Calculated properties

r2SCAN predicts that Y10Si6B (P-31m) has a magnetization of 0.015 T and a spin polarization P at the Fermi energy of 21 %.

r2SCAN gives a (110) slab of HfO3Rb2 (Cmcm) a valence band maximum below the vacuum level of 3.27 eV.

r2SCAN predicts that Pt3Sc2Si2 (Pbam) has a density of states at the Fermi level with spin-orbit coupling of 0.17 per eV per atom and a cohesive energy E_c including the spin-orbit interaction of 5.94 eV per atom.

r2SCAN gives calcium borohydride borate (Cmc21) an electron polaron coupling constant α of 3.72, a binding energy of the electron polaron of 196 meV, an electron polaron effective mass of 2.2 m0, a hole Fröhlich coupling constant of 6.39 and an average LO phonon energy of 50 meV.

HSE06 + spin-orbit coupling predicts that holes in Mg2AuGaSe4 (I-42m) has a S at carrier concentration 1e+18 cm⁻³ and T = 300 K of 632 μV K⁻¹, a S at carrier concentration 1e+19 cm⁻³ and T = 300 K of 438 μV K⁻¹, a S at carrier concentration 1e+20 cm⁻³ and T = 300 K of 265 μV K⁻¹ and a S at carrier concentration 1e+21 cm⁻³ and T = 300 K of 128 μV K⁻¹.

HSE06 + spin-orbit coupling gives CB electrons in ordered Cd0.875Zn0.125Te (F-43m) a S at carrier concentration 1e+18 cm⁻³ and T = 900 K of -354 μV K⁻¹ and a S at carrier concentration 1e+19 cm⁻³ and T = 900 K of -173 μV K⁻¹.

r2SCAN gives the B–Ga complex (B_Ga–Ga_As) in gallium(III) arsenide (remark: B_Ga–Ga_As can rearrange into a lower defect; at or just beyond a band edge in HSE06) a double donor level (1+/2+) above E_v of -0.24 eV.

r2SCAN gives Eu2N3Si (Cmce) a shortest Si–N bond length of 1.73 Å and a shortest Eu–N bond length of 2.45 Å.

r2SCAN predicts that GaTaZr (Fmmm) has an ε″ (interband, 3 eV) of 16 and an ε″ (interband, 5 eV) of 9.1.

r²SCAN+U+rVV10 predicts that Cl7CsTi2 (P2/c) (at a temperature of 600 K) has an intragrain lattice thermal conductivity along a for a grain size of 100 nm of 0.35 W m⁻¹ K⁻¹, a κ_L ∥ b (within one 100 nm grain) of 0.63 W m⁻¹ K⁻¹ and a lattice contribution to the thermal conductivity along c within one grain of size 100 nm of 0.62 W m⁻¹ K⁻¹.

DD-RSH-CAM predicts that diphosphorus pentoxide (C2) has a calculated bandgap of 10.08 eV. Measurements on P2O5 (amorphous) find an optical gap of 8.6 eV (UV absorption edge).

HISS predicts that NbAu (P4/mmm) has a lowest q = 0 optical phonon frequency ν_opt (minus sign if imaginary) of 138.7 cm-1.

HSE06 predicts that a (10-1) slab of CsDyMo2O8 (P2/c) (half a layer of O termination above O, from the bulk band edges) (remark: 4f levels left out) has a valence band maximum below the vacuum level of 8.50 eV.

PBEsol predicts that SrAl2O4 (Pnma) (at 5 GPa) has a static dielectric constant ε_0 of 11.6.

r²SCAN+rVV10 with HSE06 band edges gives Ag on Ga's site in AgGaSiSe4 (I-4) (in the growth that favours it most) (remark: further charges may be stable) a ΔE_f(q = -1) with the Fermi energy at the VBM of 1.75 eV, a ΔE_f(q = -2) with the Fermi energy at the VBM of 3.01 eV, a ΔE_f(q = -3) with the Fermi energy at the VBM of 6.11 eV and a ΔE_f(q = -4) with the Fermi energy at the VBM of 8.85 eV.

HSE06 + spin-orbit coupling gives AlRb6Sb3 (P21/m) an intrinsic Seebeck coefficient along the direction of highest electrical conductivity at 600 K of -686 μV K⁻¹, an intrinsic Seebeck coefficient along the direction of highest electrical conductivity at 900 K of -512 μV K⁻¹, an intrinsic S at T = 600 K along the principal axis with the second-largest σ of -609 μV K⁻¹, an intrinsic S at T = 900 K along the principal axis with the second-largest σ of -454 μV K⁻¹, an intrinsic S at T = 600 K along the principal axis with the smallest σ of -491 μV K⁻¹ and an intrinsic S at T = 900 K along the principal axis with the smallest σ of -345 μV K⁻¹.

r2SCAN predicts that Al6PtY2 (P-3m1) has a ρλ figure of merit along the worst transport axis of 17.3 ×10⁻¹⁶ Ω m².

HSE06 predicts that Mn3OF5 (P-1) has a largest magnitude of the magnetisation integrated over one Mn-centred atomic sphere of 4.23 μ_B.

r²SCAN+rVV10 predicts that As2BaSi2 (P42mc) (at a temperature of 300 K) has a median mean free path Λ of thermal energy carriers of 72 nm, a median phonon group velocity (heat-carrying modes) of 2.6 km/s and a κ-weighted median phonon relaxation time of 28 ps.

HSE06 gives Bi 4f7/2 core electrons in rhombohedral BFO (R3c) a BE relative to the VBM of 155.36 eV.

r2SCAN gives ZnBeS2 (Cm) a powder SHG coefficient of 4.72 pm/V, a max. d_SHG (all polarizations parallel) of 7.35 pm/V and a Miller's ratio of 0.063 pm/V.

r2SCAN predicts that GeSb2Sc5 (Pnma) has an average atomic basin volume of scandium from Bader analysis of 13.9 Å3, an average atomic basin volume of germanium from Bader analysis of 33.7 Å3 and an average atomic basin volume of antimony from Bader analysis of 37.6 Å3.

r2SCAN gives As2CaRh2 (I4/mmm) a CIELAB lightness L* of 77, a CIE a* of -1, a b* of 6 and a metric chroma C*_ab of 6.

r²SCAN+rVV10 gives Cl4ReTe2 (I-4) an electric field gradient V_zz at Re of -8.54 ×10²¹ V/m², a Re quadrupolar asymmetry parameter η_Q of 0.19, a magnitude of e²qQ/h at the Re site of 401 MHz and a highest pure quadrupole resonance frequency of rhenium of 119 MHz.